Simulation summary

Hf$_{6}$NiAs$_{2}$ (space group P$\bar{6}$2m) | r²SCAN | principal EFG component V$_{zz}$ at the Ni site: 6.54 ×10²¹ V/m² | asymmetry parameter η of the Ni EFG tensor: 0.00 | magnitude of e²qQ/h at the Ni site: 25.6 MHz | position of the highest-frequency peak in the nickel NQR spectrum: 12.8 MHz | principal EFG component V$_{zz}$ at the As site: -2.11 ×10²¹ V/m² | asymmetry parameter η of the As EFG tensor: 0.00
Ca$_{2}$YTe$_{3}$ (space group Immm) | r2SCAN+rVV10 | principal EFG component V$_{zz}$ at the Ca site: -0.32 ×10²¹ V/m² | asymmetry parameter η of the Ca EFG tensor: 0.03 | magnitude of e²qQ/h at the Ca site: 0.311 MHz | position of the highest-frequency peak in the calcium NQR spectrum: 0.067 MHz | principal EFG component V$_{zz}$ at the Y site: 1.67 ×10²¹ V/m² | asymmetry parameter η of the Y EFG tensor: 0.47
Ga2(SeO3)3 (space group P63/m) | r²SCAN | principal EFG component V$_{zz}$ at the Ga site: -0.56 ×10²¹ V/m² | asymmetry parameter η of the Ga EFG tensor: 0.00 | magnitude of e²qQ/h at the Ga site: 2.30 MHz | position of the highest-frequency peak in the gallium NQR spectrum: 1.15 MHz | principal EFG component V$_{zz}$ at the Se site: -34.9 ×10²¹ V/m² | asymmetry parameter η of the Se EFG tensor: 0.07
CaRh6Sb3As (space group P-6m2) | r²SCAN | principal EFG component V$_{zz}$ at the Ca site: -0.76 ×10²¹ V/m² | asymmetry parameter η of the Ca EFG tensor: 0.00 | magnitude of e²qQ/h at the Ca site: 0.750 MHz | position of the highest-frequency peak in the calcium NQR spectrum: 0.161 MHz | principal EFG component V$_{zz}$ at the Sb site: 11.4 ×10²¹ V/m² | asymmetry parameter η of the Sb EFG tensor: 0.99
EuHg$_{3}$ (space group P6$_{3}$/mmc) | r²SCAN | principal EFG component V$_{zz}$ at the Eu site: 1.40 ×10²¹ V/m² | asymmetry parameter η of the Eu EFG tensor: 0.00 | magnitude of e²qQ/h at the Eu site: 30.5 MHz | position of the highest-frequency peak in the europium NQR spectrum: 9.16 MHz
Ba2HfTe2S2 (space group I4/mmm) | r2SCAN+rVV10 | principal EFG component V$_{zz}$ at the Ba site: 1.70 ×10²¹ V/m² | asymmetry parameter η of the Ba EFG tensor: 0.00 | magnitude of e²qQ/h at the Ba site: 9.71 MHz | position of the highest-frequency peak in the barium NQR spectrum: 4.85 MHz | principal EFG component V$_{zz}$ at the Hf site: 8.76 ×10²¹ V/m² | asymmetry parameter η of the Hf EFG tensor: 0.00
La$_{2}$Ni$_{16}$Cu (space group R3m) | r²SCAN | principal EFG component V$_{zz}$ at the Cu site: 2.27 ×10²¹ V/m² | asymmetry parameter η of the Cu EFG tensor: 0.00 | magnitude of e²qQ/h at the Cu site: 12.1 MHz | position of the highest-frequency peak in the copper NQR spectrum: 6.04 MHz
NaAcO$_{2}$ (space group I4$_{1}$/amd) | r²SCAN | principal EFG component V$_{zz}$ at the Na site: 1.96 ×10²¹ V/m² | asymmetry parameter η of the Na EFG tensor: 0.00 | magnitude of e²qQ/h at the Na site: 4.94 MHz | position of the highest-frequency peak in the sodium NQR spectrum: 2.47 MHz | principal EFG component V$_{zz}$ at the Ac site: 3.58 ×10²¹ V/m² | asymmetry parameter η of the Ac EFG tensor: 0.00
Sc$_{4}$CoIr$_{2}$Zn (space group R$\bar{3}$m) | r²SCAN | principal EFG component V$_{zz}$ at the Co site: 0.50 ×10²¹ V/m² | asymmetry parameter η of the Co EFG tensor: 0.00 | magnitude of e²qQ/h at the Co site: 5.06 MHz | position of the highest-frequency peak in the cobalt NQR spectrum: 1.08 MHz | principal EFG component V$_{zz}$ at the Zn site: -0.55 ×10²¹ V/m² | asymmetry parameter η of the Zn EFG tensor: 0.00
BaSrCu2P2 (space group P-3m1) | r²SCAN | principal EFG component V$_{zz}$ at the Ba site: -11.1 ×10²¹ V/m² | asymmetry parameter η of the Ba EFG tensor: 0.00 | magnitude of e²qQ/h at the Ba site: 63.2 MHz | position of the highest-frequency peak in the barium NQR spectrum: 31.6 MHz | principal EFG component V$_{zz}$ at the Sr site: -2.56 ×10²¹ V/m² | asymmetry parameter η of the Sr EFG tensor: 0.00
Na$_{2}$ZnPd$_{2}$O$_{6}$ (space group C2/m) | r²SCAN | principal EFG component V$_{zz}$ at the Na site: -0.87 ×10²¹ V/m² | asymmetry parameter η of the Na EFG tensor: 0.07 | magnitude of e²qQ/h at the Na site: 2.18 MHz | position of the highest-frequency peak in the sodium NQR spectrum: 1.09 MHz | principal EFG component V$_{zz}$ at the Zn site: 4.12 ×10²¹ V/m² | asymmetry parameter η of the Zn EFG tensor: 0.78
Sc3RuRh2Ge3 (space group Amm2) | r²SCAN | principal EFG component V$_{zz}$ at the Ru site: 6.92 ×10²¹ V/m² | asymmetry parameter η of the Ru EFG tensor: 0.26 | magnitude of e²qQ/h at the Ru site: 77.0 MHz | position of the highest-frequency peak in the ruthenium NQR spectrum: 22.8 MHz | principal EFG component V$_{zz}$ at the Rh site: 3.79 ×10²¹ V/m² | asymmetry parameter η of the Rh EFG tensor: 0.90
Hf$_{3}$Te$_{4}$ (space group P6$_{3}$/m) | r2SCAN+rVV10 | principal EFG component V$_{zz}$ at the Hf site: 7.54 ×10²¹ V/m² | asymmetry parameter η of the Hf EFG tensor: 0.39 | magnitude of e²qQ/h at the Hf site: 614 MHz | position of the highest-frequency peak in the hafnium NQR spectrum: 130 MHz
SrMg$_{5}$Sb$_{4}$ (space group P$\bar{3}$m1) | r2SCAN+rVV10 | principal EFG component V$_{zz}$ at the Sr site: -0.65 ×10²¹ V/m² | asymmetry parameter η of the Sr EFG tensor: 0.00 | magnitude of e²qQ/h at the Sr site: 4.82 MHz | position of the highest-frequency peak in the strontium NQR spectrum: 0.804 MHz
Pd2CuAl (space group I4/mmm) | r²SCAN | principal EFG component V$_{zz}$ at the Pd site: 4.95 ×10²¹ V/m² | asymmetry parameter η of the Pd EFG tensor: 0.00 | magnitude of e²qQ/h at the Pd site: 79.0 MHz | position of the highest-frequency peak in the palladium NQR spectrum: 23.7 MHz | principal EFG component V$_{zz}$ at the Cu site: -1.84 ×10²¹ V/m² | asymmetry parameter η of the Cu EFG tensor: 0.00
C$_{16}$H$_{28}$Cu$_{4}$I$_{4}$N$_{4}$O$_{2}$S$_{2}$ (space group P$\bar{1}$) | r2SCAN+rVV10 | principal EFG component V$_{zz}$ at the O site: -14.4 ×10²¹ V/m² | asymmetry parameter η of the O EFG tensor: 0.29 | magnitude of e²qQ/h at the O site: 8.93 MHz | position of the highest-frequency peak in the oxygen NQR spectrum: 2.64 MHz | principal EFG component V$_{zz}$ at the S site: -18.4 ×10²¹ V/m² | asymmetry parameter η of the S EFG tensor: 0.68